Calculated properties

Crystal, Symmetry, Functional, Result
VSiO4, "I41md, tetragonal", r2SCAN, conventional cell volume 210.3 Å³; number of atoms in the cell 24; volume per atom 8.761 Å³
Zr6BSi2, "P-62m, hexagonal", MACE-MPA-0 (machine-learned potential), unit-cell volume (9 atoms) 165.7 Å³; volume per atom 18.41 Å³
Ba, Im-3m, r2SCAN, unit cell volume 130.3 Å³; number of atoms in the cell 2; volume per atom 65.13 Å³
LaCu2Si2, "I4/mmm, tetragonal", r2SCAN, volume of the unit cell (Z = 2) 170.1 Å³; volume per atom 17.01 Å³
W5TeO18, P-3, r2SCAN+U, conventional cell volume (24 atoms) 304.8 Å³
Mg2Zn2S3Se, "P3m1, trigonal", SevenNet-l3i5 (machine-learned potential), volume of the unit cell 180.5 Å³; number of atoms in the cell 8; volume per atom 22.56 Å³
Ga2Al2SeS3, "P3m1, trigonal", r2SCAN+rVV10, unit cell volume 179.0 Å³; number of formula units Z 1
SnPt3S8, "C2/m, monoclinic", HSE06+D3(BJ), unit cell volume (24 atoms) 442.4 Å³; volume per atom 18.43 Å³
rhombohedral AgBiSe2, "R-3m, rhombohedral", SevenNet-0 (machine-learned potential), unit cell volume (hexagonal axes) 304.0 Å³; number of atoms in the cell 12
Hf2VMoGa2, P-4m2, PET-OMat-S (machine-learned potential), volume of the conventional unit cell 103.2 Å³; number of formula units Z 1
wurtzstannite Cu2CdGeS4, -, r2SCAN0, conventional cell volume (16 atoms) 317.4 Å³
rock salt NaF, "Fm-3m, cubic", r2SCAN+D3(BJ), unit cell volume (Z = 4) 96.03 Å³